* NiAs-type CrTe [No. 194]: revTPSS (remark: not the ground state) magnetic moment per formula unit 0.00 μB